Calculated properties

tetragonal FeNi12Ga3 [P4/mmm, tetragonal] by r2SCAN => calculated band gap 0.00 eV
tetragonal TiTcSn4 [I4/mcm, tetragonal] by r2SCAN => highest magnetic moment on any atom 0.92 Bohr magnetons, magnetization 0.00 T, abs(P(E_F)) 0.00 %, min(E_non-FM) − E_FM -33 meV per magnetic atom
trigonal AgCu2Se2 [P-3m1, trigonal] by r²SCAN+rVV10 => 450 nm reflectance 32 %, 550 nm reflectance 23 %, 633 nm reflectance 11 %, 650 nm reflectance 12 %
triclinic C11H9AuCl3N [P-1, triclinic] by r²SCAN+rVV10 => calculated smallest direct gap 1.86 eV, calculated band gap with SOC 1.90 eV